First-principles data

PuBr3-type neodymium(III) bromide; r²SCAN+rVV10; vibrational free energy (50 K) 20 meV/atom; vibrational free energy (100 K) 13 meV/atom; vibrational free energy (200 K) -14 meV/atom; vibrational free energy (298 K) -53 meV/atom; vibrational free energy (600 K) -216 meV/atom; vibrational free energy (1000 K) -493 meV/atom
HfIr$_{2}$Cu (P4/mmm); r2SCAN meta-GGA; lowest optical phonon at the zone centre (negative if imaginary) 111.5 cm⁻¹